formula  symmetry  functional  shortest distance from O to its first shell of neighbours [Å]  longest distance from O to its first shell of neighbours [Å]
Al1 Bi1 O3  C2/m  HSE06  1.863  2.071